{"formula": "Ta3Ru3Pd2", "sg": "#47", "xc": "DFT (PBEsol)", "calculated band gap [eV]": 0.00}
{"formula": "CoAsTe", "sg": "#31", "xc": "DFT (r2SCAN)", "calculated band gap [eV]": 0.00}
{"formula": "C6H8O6", "sg": "#4", "xc": "hybrid DFT (HSE06)", "calculated band gap [eV]": 6.19}
{"formula": "La6CO5", "sg": "C2/m", "xc": "DFT (r2SCAN)", "calculated band gap [eV]": 0.00}
{"formula": "Ti3Au4Al2", "sg": "#164", "xc": "DFT (r2SCAN)", "calculated band gap [eV]": 0.00}
{"formula": "NiCuAl2", "sg": "#187", "xc": "hybrid DFT (HSE06)", "calculated band gap [eV]": 0.00}
{"formula": "UHfS4", "sg": "Imma", "xc": "hybrid DFT (HSE06)", "calculated band gap [eV]": 1.59}
{"formula": "NaIn(SeO4)2", "sg": "#12", "xc": "DFT (r2SCAN)", "calculated band gap [eV]": 3.26}
{"formula": "Sr2CuGa", "sg": "#160", "case": "(11-20) facet, 8.7 Å thick", "xc": "DFT (PBEsol)", "calculated band gap [eV]": 0.00}
{"formula": "TaWV4", "sg": "#65", "xc": "hybrid DFT (HSE06)", "calculated band gap [eV]": 0.00}
{"formula": "Ir7Ni2", "sg": "#162", "xc": "DFT (r2SCAN)", "calculated band gap [eV]": 0.00}
{"formula": "ordered WSe1.5Te0.5", "sg": "#156", "case": "under biaxial strain of -1.5% in the (0001) plane", "xc": "DFT (LDA)", "calculated band gap [eV]": 0.77}
{"formula": "Ti2SiSb3", "sg": "P-4m2", "xc": "HISS+SOC", "calculated band gap [eV]": 0.00}
{"formula": "silver titanate (Ag2TiO3)", "sg": "#15", "xc": "DFT (r2SCAN)", "calculated band gap [eV]": 1.66}
{"formula": "Tm3AuO6", "sg": "#2", "xc": "hybrid DFT (HSE06)", "remark": "4f levels left out", "calculated band gap [eV]": 3.58}
{"formula": "WPt2Cu", "sg": "P4/mmm", "case": "-1.5% biaxial strain in the (100) plane", "xc": "hybrid DFT (HSE06)", "calculated band gap [eV]": 0.00}
{"formula": "Hg3SSe2", "sg": "#156", "case": "uniaxially strained by -1.6% along [11-20]", "xc": "PBE0", "remark": "doubtful: the k-mesh, or the interpolation on it, may be too coarse", "calculated band gap [eV]": 0.46}
{"formula": "Rb2Pd3S4", "sg": "#69", "xc": "r2SCANh", "calculated band gap [eV]": 2.04}
{"formula": "Tl4OsO5", "sg": "#79", "xc": "hybrid DFT (HSE06)", "calculated band gap [eV]": 1.38}
{"formula": "LiZnGa", "sg": "Pnma", "xc": "DFT (r2SCAN)", "calculated band gap [eV]": 0.00}
{"formula": "Rb4Nd3SmSe8", "sg": "#166", "xc": "r2SCAN+rVV10", "remark": "4f levels left out", "calculated band gap [eV]": 2.16}
{"formula": "AmGe2VO7", "sg": "#5", "xc": "hybrid DFT (HSE06)", "calculated band gap [eV]": 2.83}
{"formula": "AgSiBO4", "sg": "I-4", "xc": "hybrid DFT (HSE06)", "calculated band gap [eV]": 4.45}
{"formula": "CdHgZn2S4", "sg": "Cm", "case": "at 4 GPa", "xc": "hybrid DFT (HSE06)", "calculated band gap [eV]": 2.15}